Calculated properties

compound; symmetry; method; result; observed
Li2BiNpSe4; P2/m, no. 10; r2SCAN; "effective electron mass in the b direction 0.20 m0; electron effective mass in a direction tilted 3 degrees from the c axis 0.41 m0; m_e* at 3° from the (100) plane normal 1.3 m0"; -
Hf4ZnSnC2; P-6m2; r2SCAN; "energy width ΔE of the hyperbolic window 0.00 eV; average interband ε₂ between 800 and 2500 nm 34"; -
TeO2; P2_1/c, no. 14; diffusion Monte Carlo on cohesion (with LDA's fixed nodes); DMC cohesive energy 3.47 eV per atom; TeO2 (P41212): cohesive energy = 241.8 kcal/mol, or 3.495 eV per atom
YRuPd; Imma, no. 74; HLE17; DOS within ~0.4 eV of E_F 0.700 states/eV per atom; -